DFT results

compound & space group & theory & result \\
\hline
chalcopyrite-type LiN$_2$P & - & DFT-PBEsol & lowest optical phonon frequency at Γ (imaginary shown as negative) 317.7 1/cm; mean linear expansion coefficient α at 300 K 6.864 10⁻⁶/K; Grüneisen constant γ at 300 K 1.108; Cp (300 K) 58.44 J/(mol K); entropy at 298.15 K 39.992 J/(mol K) \\
rhombohedral AuPd$_2$Pt & R3m, #160 & DFT-r2SCAN & E above hull 58 meV atom⁻¹; E$_{coh}$ 4.34 eV atom⁻¹; N(E$_F$) 1.12 per eV per atom; γ$_{bare}$ 10.56 mJ/(mol K²); density 16.03 g/cm³; formation energy E$_f$ calculated with spin–orbit coupling (SOC) -0.027 eV atom⁻¹ \\
ScZrAuIn & P4mm & DFT-r2SCAN & E above hull 71 meV atom⁻¹; E$_{coh}$ 4.46 eV atom⁻¹; N(E$_F$) 0.77 per eV per atom; γ$_{bare}$ 7.20 mJ/(mol K²); density 8.96 g/cm³; formation energy E$_f$ calculated with spin–orbit coupling (SOC) -0.598 eV atom⁻¹ \\
orthorhombic Ba$_3$In$_2$Rh$_3$ & Pnma, #62 & DFT-r2SCAN & E above hull 28 meV atom⁻¹; E$_{coh}$ 3.83 eV atom⁻¹; N(E$_F$) 0.67 per eV per atom; γ$_{bare}$ 12.64 mJ/(mol K²); density 6.88 g/cm³ \\
monoclinic CrNi$_3$O$_{16}$P$_4$ & Pm, #6 & r2SCAN+U & E above hull 108 meV atom⁻¹; N(E$_F$) 0.10 per eV per atom; γ$_{bare}$ 6.0 mJ/(mol K²); density 3.93 g/cm³ \\
hexagonal Al$_3$RuSi$_2$Y$_3$ & P$\bar{6}$2m, #189 & DFT-r2SCAN & E above hull 0.0 meV atom⁻¹; E$_{coh}$ 5.12 eV atom⁻¹; N(E$_F$) 0.31 per eV per atom; γ$_{bare}$ 6.48 mJ/(mol K²); density 4.80 g/cm³ \\
cubic AgLaNi$_4$ & F$\bar{4}$3m, #216 & DFT-r2SCAN & E above hull 89 meV atom⁻¹; E$_{coh}$ 4.37 eV atom⁻¹; N(E$_F$) 0.64 per eV per atom; γ$_{bare}$ 9.06 mJ/(mol K²); density 9.01 g/cm³ \\
Ba2CuO2Se & P4/mmm & DFT-r2SCAN & heat capacity C$_v$ at 50 K 45.0 J/(mol K); heat capacity C$_v$ at 100 K 89.4 J/(mol K); heat capacity C$_v$ at 200 K 125.4 J/(mol K); heat capacity C$_v$ at 298 K 137.4 J/(mol K); heat capacity C$_v$ at 600 K 146.4 J/(mol K); heat capacity C$_v$ at 1000 K 148.2 J/(mol K) \\
orthorhombic Sc$_2$Se$_2$Te & Immm, #71 & r2SCAN+rVV10 & heat capacity C$_v$ at 50 K 41.5 J/(mol K); heat capacity C$_v$ at 100 K 83.5 J/(mol K); heat capacity C$_v$ at 200 K 111.0 J/(mol K); heat capacity C$_v$ at 298 K 118.0 J/(mol K); heat capacity C$_v$ at 600 K 123.0 J/(mol K); heat capacity C$_v$ at 1000 K 124.0 J/(mol K) \\
hexagonal Al$_3$IrNiZnZr$_3$ & P$\bar{6}$, #174 & PBEsol+DMFT & electronic specific-heat coefficient γ 8.289 mJ/(mol K²) \\
Sc3Rh7As4 & C2/m & DFT-r2SCAN & E above hull 1 meV atom⁻¹; E$_{coh}$ 5.33 eV atom⁻¹; N(E$_F$) 0.57 per eV per atom; γ$_{bare}$ 18.8 mJ/(mol K²); density 8.68 g/cm³ \\
rhombohedral Au$_2$Pd$_3$Sn$_2$ & R$\bar{3}$m, #166 & DFT-r2SCAN & E above hull 65 meV atom⁻¹; E$_{coh}$ 3.97 eV atom⁻¹; N(E$_F$) 0.39 per eV per atom; γ$_{bare}$ 6.37 mJ/(mol K²); density 12.64 g/cm³; formation energy E$_f$ calculated with spin–orbit coupling (SOC) -0.300 eV atom⁻¹ \\